[r2SCAN+rVV10] Rb2Cu2ThTe4 (space group C2/m): m_h* (∥ b) = 0.28 m0, a-axis hole mass m_h,a = 1.5 m0
[r²SCAN] rhombohedral Ba₆SrZr(BO₃)₆ (space group #148): √⟨u_c²⟩ of Ba at 298 K = 0.095 angstrom, r.m.s. amplitude of thermal vibration of Ba transverse to the c-axis at T = 298 K = 0.094 angstrom, √⟨u_c²⟩ of Sr at 298 K = 0.084 angstrom, r.m.s. amplitude of thermal vibration of Sr transverse to the c-axis at T = 298 K = 0.090 angstrom, √⟨u_c²⟩ of Zr at 298 K = 0.065 angstrom, r.m.s. amplitude of thermal vibration of Zr transverse to the c-axis at T = 298 K = 0.074 angstrom
[r²SCAN] rhombohedral Ti₃Ni₄Zn (space group #166): superconducting gap Δ = 0.81 meV, relative spread of the superconducting gap = 27 %, London penetration length = 84 nm, coherence length = 35 nm, electronic heat capacity coefficient renormalised by electron-phonon coupling = 28 mJ/(K² mol of formula units), DOS at E_F summed over both spin channels = 0.78 per eV per atom
[r2SCAN+rVV10] orthorhombic bismuth sulfide, neutral vacancy on the Bi sublattice, 4c position, (x, y, z) = (0.01, 0.25, 0.17), bismuth-rich environment: formation energy E_f = 2.99 eV
[HSE06] LuRuO4 (space group P21/c): calculated minimum direct band gap = 1.90 eV
[HSE06] CaCoSi₂O₆ pyroxene: calculated minimum direct band gap = 4.76 eV
[WC] cubic Ti₆Ru₇Al₁₆ (space group #225): average DOS within approximately ±0.4 eV of the Fermi level = 0.762 states/eV per atom
[r²SCAN] Sc2Pt2Al (space group C2/c): mean net atomic charge of Sc from Bader analysis = 1.64 e, mean net atomic charge of Pt from Bader analysis = -2.29 e, mean net atomic charge of Al from Bader analysis = 1.31 e
[r2SCAN+rVV10] monoclinic UO₂(C₂O₄)·3H₂O (space group #14): hull distance = 54 meV atom⁻¹, atomization energy per atom = 4.96 eV atom⁻¹, ρ = 3.27 g cm⁻³, formation enthalpy with spin-orbit coupling = -1.573 eV atom⁻¹
[PBEsol] hexagonal ScAgO₂ (space group #194), under biaxial strain of -0.5% in the (0001) plane: softest optical mode frequency at q = 0 (negative if unstable) = 37.88 1/cm, isotropic average of the lattice thermal conductivity tensor at 300 K = 21.84 W/(m K), in-plane (⊥ c) lattice thermal conductivity at 300 K = 17.95 W/(m K), c-axis phonon thermal conductivity κ_ph at T = 300 K = 29.62 W/(m K), directionally averaged lattice thermal conductivity at 300 K without isotope scattering = 21.93 W/(m K)
[r²SCAN] NbPd2Pt (space group Pmmn): average interband ε₂ between 800 and 2500 nm = 31
[r²SCAN] triclinic BaIrO₄ (space group #2): Weiss temperature = 9.7 K
[r²SCAN] orthorhombic Ba₅Ag₆ (space group #65): mean net atomic charge of Ba from Bader analysis = 1.14 e, mean net atomic charge of Ag from Bader analysis = -0.95 e
[HSE06] RbScTeSe (space group R3m): calculated VBM–CBM gap = 1.65 eV
[r²SCAN] Ag2GaBi (space group R-3m): average Bader volume per Ag atom = 20.1 Å3, average Bader volume per Ga atom = 17.4 Å3, average Bader volume per Bi atom = 29.1 Å3
[DD-RSH-CAM] orthorhombic Mg₂ZnSe₂S (space group #36), vacancy on the Se sublattice: transition level ε(2+/0) measured from the VBM = 2.61 eV, transition level ε(2+/0) measured down from the CBM = 1.78 eV, transition level ε(0/-) measured from the VBM = 4.14 eV, transition level ε(0/-) measured down from the CBM = 0.26 eV
[r²SCAN] tetragonal Sc₃Pd₁₂Sn (space group #123), neutral vacancy on the Sc sublattice, lattice site 1a (0 0 0), μ_Sc at the Sc-rich limit: formation energy E_f = 4.93 eV
[r²SCAN] cubic ZrPd₃ (space group #221): CIE L* = 84, a* coordinate in CIELAB color space = -1, colour coordinate b* = -5, CIELAB chroma = 5
[PBEsol+DMFT] rhombohedral CrB₃ (space group #166): largest long-lived d-shell local moment in the paramagnetic state = 0.175 μB, largest instantaneous d-electron local moment = 1.847 μB, QP mass enhancement = 1.195
[HSE06] zinc-blende Si₀.₅Ge₀.₅, F interstitial next to a Ga-on-Si substitution, chemically ordered alloy (remark: Ga_Si–F_i can rearrange into a lower defect; shallow levels aren't counted): lowest stable charge state q_min = -2 e
[r²SCAN] tetragonal LaZr₂Zn (space group #99): number of electrons in occupied 3d states per Zn atom = 9.9, centre of gravity of the occupied Zn 3d states with respect to the Fermi energy = -7.35 eV
[r2SCAN+rVV10] tetragonal Cs₂TiIBr₅ (space group #107): hole effective mass m_h* in the (001) plane = 1.6 m0, effective hole mass along the crystallographic c axis = 0.75 m0
[r²SCAN] tetragonal Sr₂Zn₅Sn₃ (space group #99): formation energy per atom = -0.37 eV atom⁻¹
[r²SCAN] delafossite CuInO2 (space group R-3m): calculated widest band gap in the vicinity of the Fermi level = 0.668 eV, calculated electronic gap between occupied and empty levels = 0.668 eV
[r2SCAN+SOC] tetragonal BaAlCuAs₂ (space group #119): average volume per atom = 22.1 Å³ per atom
[r²SCAN] orthorhombic Pd₃Au₁₃ (space group #38): number of electrons in occupied 4d states per Pd atom = 9.5, centre of gravity of the occupied Pd 4d states with respect to the Fermi energy = -2.09 eV, number of electrons in occupied 5d states per Au atom = 9.8, centre of gravity of the occupied Au 5d states with respect to the Fermi energy = -4.16 eV
[r²SCAN] orthorhombic Ge₃O₄ (space group #55): hull distance = 173 meV atom⁻¹, atomization energy per atom = 4.67 eV atom⁻¹, ρ = 5.17 g cm⁻³
[r2SCAN+rVV10] orthorhombic Al₅Sb₃Se₃ (space group #25): hull distance = 48 meV atom⁻¹, atomization energy per atom = 3.74 eV atom⁻¹, ρ = 3.98 g cm⁻³, formation enthalpy with spin-orbit coupling = -0.533 eV atom⁻¹
[r²SCAN] monoclinic Ag₈AuZn₂ (space group #12): total DOS at the Fermi energy calculated with SOC = 0.25 per eV per atom
[GAM] tetragonal ZrInTe(100) surface (space group #139), d_slab = 6.0 Å (remark: doubtful): average DOS within approximately ±0.2 eV of the Fermi level = 0.860 states/eV per atom
[PBEsol+DMFT at 600 K with a fixed double counting] orthorhombic LuYCo₂C₂ (space group #47): relative DMFT spectral weight of the magnetic ions at the poorer gap edge (taken as 0 for no gap or a gap set by a wide band) = 0.00 %
[r²SCAN] monoclinic Sr₃Ga₂Ge₂ (space group #12): worst-axis ρ_0λ = 60.5 ×10⁻¹⁶ Ω m²